Computed values

antiperovskite Ca3SnO (gap: own, wavelength: 365, period: 100, width: 30, height: 150) was studied in Meep, on r2SCAN with the gap of VASP's r2SCAN, where its wire-grid extinction ratio at 365 nm equals 29.7 dB and its wire-grid transmittance at 365 nm equals 65 %. Within Meep, on r2SCAN, MoMn3B4 (Pm) is found to have a wire-grid extinction ratio at 365 nm of 31.2 dB and a wire-grid transmittance at 365 nm of 65 %. YBi12O20 (I23) was studied in Meep, on r2SCAN, where its wire-grid extinction ratio at 365 nm equals 5.4 dB and its wire-grid transmittance at 365 nm equals 87 %. Within Meep, on r2SCAN, full-Heusler Ru2VSi is found to have a wire-grid extinction ratio at 365 nm of 46.6 dB and a wire-grid transmittance at 365 nm of 60 %. Cu2HgSnSe2S2 (C2) was studied in Meep, on r2SCAN, where its wire-grid extinction ratio at 365 nm equals 14.7 dB and its wire-grid transmittance at 365 nm equals 75 %. Zr2CO (R-3m) was studied in Meep, on r2SCAN, where its wire-grid extinction ratio at 365 nm equals 9.5 dB and its wire-grid transmittance at 365 nm equals 62 %. Within Meep, on r2SCAN, SnMoO2 (C2/m) is found to have a wire-grid extinction ratio at 365 nm of 14.1 dB and a wire-grid transmittance at 365 nm of 60 %. IrTe3 (Pca21) (gap: HSE06, wavelength: 365, period: 100, width: 30, height: 150) was studied in Meep, on r2SCAN+rVV10, where its wire-grid extinction ratio at 365 nm equals 43.2 dB and its wire-grid transmittance at 365 nm equals 62 %.